We ran HSE06 on the (01-11) trigonal K2GeF6 surface (terminated by 2 F over F, from the bulk band edges) and found that its surface electron affinity is 1.91 eV.

We ran HSE06 on the (10-17) Bi2SnTe4 surface in R-3m, no. 166 (terminated by Te over Bi2SnTe2, from the bulk band edges) and found that its surface electron affinity is 3.99 eV.

We ran r2SCAN+rVV10 on the (11-2) C10H8Br4CdN2 surface in P2_1/c, no. 14 (terminated by HBr (out of HBr2) over N, from the bulk band edges) and found that its surface electron affinity is 3.13 eV.

We ran r²SCAN on the (001) WO3 surface in P2_1/c, no. 14 (terminated by O over WO2, from the bulk band edges) and found that its surface electron affinity is 6.08 eV.

We ran TASK on a 2D sheet of Sc2BiSbTe6 in Cm, no. 8 (2 layers thick) (remark: doubtful) and found that its surface electron affinity is 4.15 eV.

When the (001) MgCd2SSe2 surface in Immm, no. 71 (slab thickness = 11.7 Å) is calculated with HSE06, the surface electron affinity is 4.84 eV.

When the (10-14) MgZnTeSe surface in R3m, no. 160 (terminated by Zn over TeSe, from the bulk band edges) is calculated with r2SCAN+rVV10, the surface electron affinity is 3.18 eV.

When the (210) In3AlAs4 surface in P-43m, no. 215 (terminated by a half-occupied layer of In over As, from the bulk band edges) is calculated with r2SCAN+rVV10, the surface electron affinity is 4.49 eV.